| formula | space group | method | result |
|---|---|---|---|
| Ti₃PdAl₂ | Cmmm, orthorhombic | r²SCAN | number of 3d electrons per titanium atom in filled states 2.9; band center ε_3d − E_F of occupied Ti states -1.65 eV; number of 4d electrons per palladium atom in filled states 9.2; band center ε_4d − E_F of occupied Pd states -3.84 eV; number of 3p electrons per aluminum atom in filled states 2.5; band center ε_3p − E_F of occupied Al states -2.90 eV |
| NiRuRhIr | R3m, rhombohedral | r²SCAN | number of 5d electrons per iridium atom in filled states 7.8; band center ε_5d − E_F of occupied Ir states -4.09 eV |
| Rb4BiPu3Se8 | R-3m | r²SCAN+rVV10 | number of 5f electrons per plutonium atom in filled states 5.3; DOS-weighted average of E − E_VBM over occupied Pu 5f states -0.59 eV; number of 4p electrons per selenium atom in filled states 4.7; DOS-weighted average of E − E_VBM over occupied Se 4p states -2.34 eV |
| Pd₁₄CuIn | Amm2, orthorhombic | r²SCAN | number of 5p electrons per indium atom in filled states 2.0; band center ε_5p − E_F of occupied In states -3.83 eV |
| EuYbI₄ | P2/m, monoclinic | r²SCAN+rVV10 | number of 5d electrons per europium atom in filled states 1.3; number of 4f electrons per europium atom in filled states 7.0; DOS-weighted average of E − E_VBM over occupied Eu 4f states -0.53 eV; number of 5d electrons per ytterbium atom in filled states 1.5; number of 4f electrons per ytterbium atom in filled states 13.9; DOS-weighted average of E − E_VBM over occupied Yb 4f states -0.08 eV |
| Y3Ni3Ir | Cmcm | r²SCAN | number of 4d electrons per yttrium atom in filled states 2.1; band center ε_4d − E_F of occupied Y states -2.31 eV; number of 3d electrons per nickel atom in filled states 8.8; band center ε_3d − E_F of occupied Ni states -1.99 eV; number of 5d electrons per iridium atom in filled states 8.1; band center ε_5d − E_F of occupied Ir states -2.81 eV |
| Y₂Ni₃Ga₅ | Ibam, orthorhombic | r²SCAN | number of 4p electrons per gallium atom in filled states 2.3; band center ε_4p − E_F of occupied Ga states -3.21 eV |
| LaTiF₇ | P2₁/c, monoclinic | r²SCAN | number of 2p electrons per fluorine atom in filled states 5.5; DOS-weighted average of E − E_VBM over occupied F 2p states -1.41 eV |
| Sr3Fe3SbSi2O14 | P321 | r²SCAN+U | number of 3d electrons per iron atom in filled states 5.7; DOS-weighted average of E − E_VBM over occupied Fe 3d states -5.14 eV; number of 5s electrons per antimony atom in filled states 0.7; DOS-weighted average of E − E_VBM over occupied Sb 5s states -7.66 eV; number of 5p electrons per antimony atom in filled states 1.0; DOS-weighted average of E − E_VBM over occupied Sb 5p states -4.34 eV |
| Ce₂Co₁₅Ga₂ | R3̄m, rhombohedral | r²SCAN | number of 5d electrons per cerium atom in filled states 2.8; band center ε_5d − E_F of occupied Ce states -2.82 eV; number of 4f electrons per cerium atom in filled states 1.1; band center ε_4f − E_F of occupied Ce states -0.87 eV; number of 3d electrons per cobalt atom in filled states 7.7; band center ε_3d − E_F of occupied Co states -2.65 eV |
| Cs₂YHg₃F₁₂ | R3̄m, rhombohedral | r²SCAN | number of 5p electrons per cesium atom in filled states 6.0; band center ε_5p − E_F of occupied Cs states -6.06 eV; number of 4d electrons per yttrium atom in filled states 1.0; band center ε_4d − E_F of occupied Y states -2.84 eV; number of 5d electrons per mercury atom in filled states 9.8; band center ε_5d − E_F of occupied Hg states -4.37 eV |
| CaLa₂MgIr | P4/mmm, tetragonal | r²SCAN | number of 5d electrons per lanthanum atom in filled states 2.4; band center ε_5d − E_F of occupied La states -1.90 eV; number of 4f electrons per lanthanum atom in filled states 0.2; band center ε_4f − E_F of occupied La states -1.97 eV; number of 5d electrons per iridium atom in filled states 8.1; band center ε_5d − E_F of occupied Ir states -2.98 eV |
| Pd₈InGe₂ | Immm, orthorhombic | r²SCAN | number of 4d electrons per palladium atom in filled states 9.3; band center ε_4d − E_F of occupied Pd states -2.94 eV; number of 5s electrons per indium atom in filled states 1.1; band center ε_5s − E_F of occupied In states -6.40 eV; number of 5p electrons per indium atom in filled states 1.9; band center ε_5p − E_F of occupied In states -3.77 eV |
| Sr3AsN | Pnma | r²SCAN+rVV10 | number of 4s electrons per arsenic atom in filled states 1.8; DOS-weighted average of E − E_VBM over occupied As 4s states -9.67 eV; number of 4p electrons per arsenic atom in filled states 4.9; DOS-weighted average of E − E_VBM over occupied As 4p states -1.63 eV; number of 2p electrons per nitrogen atom in filled states 4.9; DOS-weighted average of E − E_VBM over occupied N 2p states -0.95 eV |
| Ti₃GaB₄ | Pmmm, orthorhombic | r²SCAN | number of 2p electrons per boron atom in filled states 2.6; band center ε_2p − E_F of occupied B states -5.03 eV |
| Ce₂CdO₂Se₂ | P4₂/nmc, tetragonal | r²SCAN | number of 2p electrons per oxygen atom in filled states 4.7; DOS-weighted average of E − E_VBM over occupied O 2p states -5.05 eV; number of 4p electrons per selenium atom in filled states 4.9; DOS-weighted average of E − E_VBM over occupied Se 4p states -3.70 eV |